Simulation summary

Crystal & Symmetry & System & Functional & Remark & Result & experiment \\
\hline
Mg2LiAg & Fm-3m & - & r2SCAN & - & formation energy -0.20 eV atom⁻¹ & - \\
Ho (10-11)/CaIr2P2 (10-10) interface & - & - & r2SCAN+rVV10 & this method failed a lab check: work of separation & work of separation 2.95 J/m^2 & - \\
SmPd2Ga2 & I4/mmm & - & r2SCAN & - & mean atoms-in-molecules (AIM) charge on Sm 1.63 e; mean atoms-in-molecules (AIM) charge on Pd -0.77 e; mean atoms-in-molecules (AIM) charge on Ga -0.04 e & - \\
Mn2Ti3S8 & C2/m & - & r2SCAN & - & formation energy -1.34 eV atom⁻¹ & - \\
WAs2 & C2/m & (010) biaxial strain, ε = +2.4% & PBEsol & - & lowest q = 0 optical phonon frequency ν_opt (minus sign if imaginary) 109.6 cm⁻¹ & - \\
α-Ta2C & P-3m1 & - & r2SCAN & - & Fermi-level DOS including spin-orbit effects 0.19 per eV per atom; cohesive energy including spin-orbit coupling 8.26 eV atom⁻¹ & Ta2C (hexagonal): cohesive energy = 8.58 eV per atom (atomization energy from thermochemical data at 298 K) \\
LaAg(SO4)2 & P-3m1 & - & r2SCAN & - & shortest S–O bond length 1.48 Å; shortest Ag–O bond length 2.48 Å; shortest La–O bond length 2.53 Å & - \\
In0.0625Al0.9375As/AlAs0.625P0.375 on GaAs(001) & - & - & HSE06 + SOC & - & Ec(AlAs0.625P0.375) - Ec(In0.0625Al0.9375As) -0.190 eV; Ev(In0.0625Al0.9375As) - Ev(AlAs0.625P0.375) 0.202 eV; calculated band gap of In0.0625Al0.9375As 1.923 eV; calculated band gap of AlAs0.625P0.375 1.935 eV & - \\
KCdNiCl6 & C2 & - & r2SCAN+U+rVV10 & - & convex hull distance ΔE_hull 117 meV per atom; volumetric mass density 2.94 g/cm³ & - \\
wurtzite LaN & - & - & r2SCAN shifted to the HSE06 gap & - & ordinary refractive index at 589 nm 2.68; RI at 589 nm (along c) 2.59 & - \\
Rb4Te3Se & Pm & (001) biaxial strain, ε = -1.5% & PBEsol & - & directional harmonic mean hole mass ⟨1/mh*⟩⁻¹ 0.561 m_0; elastic strain energy 1.630 meV per atom; direction-averaged in-plane stress σip (positive for tension) -0.479 GPa & - \\
Cs3NaAu2AsP & Pm & - & r2SCAN & - & electron effective mass 0.44 m_0 & - \\
BaZr(BO3)2 & R-3c & - & HSE06 & - & calculated minimum direct band gap 6.04 eV; calculated electronic band gap Eg with SOC included 6.04 eV & - \\
CaNd2S2F4 & I4/mmm & - & r2SCAN & - & me* (DOS) 0.53 m_0; Nc at 300 K 9.6e+18 per cm³; energy separation between the two lowest conduction bands 0.61 eV; mh* 0.63 m_0; valence band DOS mass 2.6 m_0; NV (300 K) 1e+20 per cm³ & - \\
rock salt EuSe & - & - & r2SCAN+rVV10 & - & B/G 1.39; speed of sound (longitudinal) 3.77 km s⁻¹; shear wave velocity 2.28 km s⁻¹; average sound speed v_avg 2.52 km s⁻¹; Debye temperature 247 K; κ_min 0.50 W m⁻¹ K⁻¹ & Debye temperature = 153 K (NaCl type, diffraction, from X-ray Debye-Waller factors) \\
Pt2BiTe & P-6m2 & - & r2SCAN & - & Pt 5d orbital occupancy per atom 9.1; band center ε_5d − EF of occupied Pt states -3.28 eV; Bi 6s orbital occupancy per atom 1.9; band center ε_6s − EF of occupied Bi states -11.09 eV; Bi 6p orbital occupancy per atom 2.9; band center ε_6p − EF of occupied Bi states -3.97 eV & - \\
Y2ScN3 & P-3m1 & bands: hse06, direction: fastest, kelvin: 300, field: 300, length: 50, mass: 0.38 & ensemble Monte Carlo (on r2SCAN's valleys corrected by HSE06, with an input set by hand) & with an input chosen by hand, with imaginary phonons left out, still rising where the simulation ends & peak electron drift velocity 1.96 10⁷ cm/s & - \\
ScZrBi & P4/nmm & - & r2SCAN & - & modulus of elasticity in shear 32.7 GPa; Young's modulus E 86.6 GPa; Poisson's ratio 0.32; volumetric mass density 7.82 g/cm³; incompressibility K 79.9 GPa; elastic anisotropy (universal index) 1.2 & - \\
Cu2InO4 & I41/a & - & MACE-MPA-0 (machine-learned potential) & - & lowest q = 0 optical phonon frequency ν_opt (minus sign if imaginary) 106.4 cm⁻¹ & - \\
Nd2(C3H2O6)3·6H2O & R32 & - & HSE06 & - & high-frequency dielectric constant 2.30; refraction index 1.52; birefringence magnitude 0.036; reflectance R (hν < Eg) 0.042; clamped-ion polarisability 40.4 Å³ per formula unit & - \\
NaLi2TiF8 & P2/m & - & HSE06 & - & calculated band gap Eg 4.12 eV & - \\
Sb5O6(PO4) & P212121 & - & r2SCAN & - & elastic stiffness C44 13.8 GPa; elastic stiffness C55 19.1 GPa; elastic stiffness C66 28.6 GPa & - \\
RbNaGe2O5 & P21/c & - & HSE06 & - & calculated band gap Eg 4.82 eV & - \\
Cu2WS4 (001)/Ge (100) interface & - & - & r2SCAN+rVV10 & - & work of separation 0.46 J/m^2; shortest nearest-neighbour distance across the interface 2.40 Å; interfacial dipole 0.49 eV & - \\
Cs2ReI2Br4 & I4/mmm & - & r2SCAN+rVV10 & - & electric field gradient (EFG) Vzz at bromine nuclei 31.9 ×10²¹ V/m²; quadrupole asymmetry parameter for bromine 0.04; abs(CQ) for Br 238 MHz; maximum bromine nuclear quadrupole resonance (NQR) frequency 119 MHz & - \\
Rb2PaI2Br4 & I4/mmm & - & r2SCAN+rVV10 shifted to the HSE06 gap & - & ordinary refractive index at 589 nm 1.80; RI at 589 nm (along c) 1.83 & - \\
C14H14CoN2O4 & P-1 & - & HSE06 & - & calculated minimum direct band gap 2.94 eV & - \\
Sr6Pt2N & P21/c & - & r2SCAN & - & elastic stiffness C46 -0.4 GPa & - \\
MgMn2GaO6 & P1 & - & r2SCAN+U & - & mean Bader basin volume V_Bader of Mg 4.6 Å^3; mean Bader basin volume V_Bader of Mn 7.3 Å^3; mean Bader basin volume V_Bader of Ga 7.1 Å^3; mean Bader basin volume V_Bader of O 11.9 Å^3 & - \\
TiNb3N4 & Pm-3m & - & r2SCAN & - & electric field gradient (EFG) Vzz at titanium nuclei 0.00 ×10²¹ V/m²; electric field gradient (EFG) Vzz at niobium nuclei 0.76 ×10²¹ V/m²; quadrupole asymmetry parameter for niobium 0.00; abs(CQ) for Nb 5.85 MHz; maximum niobium nuclear quadrupole resonance (NQR) frequency 0.974 MHz & - \\
Sc3Ag2Zn2 & I4/mmm & - & r2SCAN & - & volumetric mass density 6.16 g/cm³; energy relative to competing phases 9 meV per atom; cohesive energy 3.32 eV atom⁻¹; total density of states (TDOS) at EF 0.71 per eV per atom & - \\
BaSr2TiO5 & Immm & - & r2SCAN & - & electron effective mass 2.40 m_0 & - \\